Simulation summary

Within r2SCAN+rVV10, GeTeO5 (P21/c) is found to have a CB to CB+1 separation ΔE at the CBM k-point of 1.73 eV, a minimum energy spacing between the highest and second-highest valence bands near the band edge of 0.00 eV, a m$_{h}$* along the lightest direction of 2.86 m_e, a largest principal effective mass of holes of 6.87 m_e, a magnitude of the exchange splitting of the valence band edge of 0.00 eV and an energy separation to the next band at the valence band maximum of 0.08 eV.